Calculated properties

| formula | space group | functional | result |
|---|---|---|---|
| rhombohedral Na₇S₆U | R3 | HSE06 | calculated direct band gap 2.71 eV |
| tetragonal O₄PbTi | I4₁md | GW (G0W0 from r2SCAN) | calculated direct band gap 2.32 eV; quasiparticle renormalization factor Z at the VBM 0.71; QP renormalization factor Z_CBM 0.78; calculated energy gap including spin-orbit interaction 2.35 eV; calculated smallest same-k valence-to-conduction gap with SOC 2.35 eV |